Simulation summary

Crystal & Space group & lab value & Method & Result \\
\hline
Zr$_6$CuZn & Pm$\bar{3}$, No. 200 & - & DFT-r2SCAN & energy above hull 77 meV/atom; cohesive energy 4.99 eV/atom; states at Fermi level 1.06 per eV per atom; unenhanced Sommerfeld coefficient 19.92 mJ/(mol K²); density 6.90 g/cm³ \\
FeCo7 & Cmmm & - & DFT-r2SCAN & energy above hull 44 meV/atom; cohesive energy 4.73 eV/atom; states at Fermi level 0.56 per eV per atom; unenhanced Sommerfeld coefficient 10.48 mJ/(mol K²); density 8.88 g/cm³ \\
SrScP & P4/nmm & - & r2SCAN+rVV10 & energy above hull 104 meV/atom; cohesive energy 4.29 eV/atom; states at Fermi level 0.47 per eV per atom; unenhanced Sommerfeld coefficient 3.33 mJ/(mol K²); density 3.19 g/cm³ \\
Fe$_3$Ni$_2$ & P4/mmm, No. 123 & - & DFT-r2SCAN & energy above hull 18 meV/atom; cohesive energy 4.73 eV/atom; states at Fermi level 0.67 per eV per atom; unenhanced Sommerfeld coefficient 7.90 mJ/(mol K²); density 8.36 g/cm³ \\
Ti$_2$BC & Cmcm, No. 63 & - & DFT-r2SCAN & energy above hull 34 meV/atom; cohesive energy 6.74 eV/atom; states at Fermi level 0.36 per eV per atom; unenhanced Sommerfeld coefficient 3.36 mJ/(mol K²); density 4.68 g/cm³ \\
UBa$_3$Te$_7$ & Imm2, #44 & - & r2SCAN+rVV10 & energy above hull 39 meV/atom; cohesive energy 4.17 eV/atom; states at Fermi level 0.04 per eV per atom; unenhanced Sommerfeld coefficient 1.1 mJ/(mol K²); density 6.19 g/cm³; formation energy with spin-orbit coupling -1.407 eV/atom \\
CaAgBi & Pnma & - & r2SCAN+rVV10 & energy above hull 10 meV/atom; cohesive energy 3.28 eV/atom; states at Fermi level 0.004 per eV per atom; unenhanced Sommerfeld coefficient 0.03 mJ/(mol K²); density 7.57 g/cm³; formation energy with spin-orbit coupling -0.618 eV/atom \\
Mo$_4$Cr$_3$ & I4/mmm, No. 139 & - & DFT-r2SCAN & energy above hull 144 meV/atom; cohesive energy 4.57 eV/atom; states at Fermi level 0.28 per eV per atom; unenhanced Sommerfeld coefficient 4.62 mJ/(mol K²); density 8.88 g/cm³ \\
Pd13As2 & P-1 & - & DFT-r2SCAN & energy above hull 40 meV/atom; cohesive energy 4.11 eV/atom; states at Fermi level 0.59 per eV per atom; unenhanced Sommerfeld coefficient 20.8 mJ/(mol K²); density 11.19 g/cm³ \\
C16H4AgCl4N8 & I41/a & - & r2SCAN+rVV10 & energy above hull 403 meV/atom; cohesive energy 5.25 eV/atom; states at Fermi level 0.14 per eV per atom; unenhanced Sommerfeld coefficient 11.2 mJ/(mol K²); density 2.07 g/cm³ \\
Cu4Te3S & Pmn21 & - & DFT-r2SCAN & energy above hull 41 meV/atom; cohesive energy 3.27 eV/atom; states at Fermi level 0.69 per eV per atom; unenhanced Sommerfeld coefficient 13.04 mJ/(mol K²); density 6.13 g/cm³; formation energy with spin-orbit coupling -0.100 eV/atom \\
monoclinic MoO$_2$ & P2$_1$/c, No. 14 & cohesive energy = 6 eV per atom (heat of atomization of crystalline solid), density = 6.47 g/cm³ (distorted rutile) & DFT-r2SCAN & energy above hull 0.0 meV/atom; cohesive energy 5.88 eV/atom; states at Fermi level 0.16 per eV per atom; unenhanced Sommerfeld coefficient 1.14 mJ/(mol K²); density 6.47 g/cm³ \\
NiAuSe$_2$ & P2$_1$/m, No. 11 & - & DFT-r2SCAN & energy above hull 23 meV/atom; cohesive energy 3.52 eV/atom; states at Fermi level 0.33 per eV per atom; unenhanced Sommerfeld coefficient 3.16 mJ/(mol K²); density 8.38 g/cm³; formation energy with spin-orbit coupling -0.226 eV/atom \\
Ti3Co2 & P4/mmm & - & DFT-r2SCAN & energy above hull 16 meV/atom; cohesive energy 5.01 eV/atom; states at Fermi level 0.71 per eV per atom; unenhanced Sommerfeld coefficient 8.40 mJ/(mol K²); density 6.17 g/cm³ \\
CaFe2Al3 & Cmcm & - & DFT-r2SCAN & energy above hull 77 meV/atom; cohesive energy 3.92 eV/atom; states at Fermi level 0.42 per eV per atom; unenhanced Sommerfeld coefficient 5.94 mJ/(mol K²); density 3.67 g/cm³ \\
SrRh$_3$P$_3$ & C2/m, No. 12 & - & DFT-r2SCAN & energy above hull 72 meV/atom; cohesive energy 4.98 eV/atom; states at Fermi level 0.37 per eV per atom; unenhanced Sommerfeld coefficient 6.09 mJ/(mol K²); density 6.30 g/cm³ \\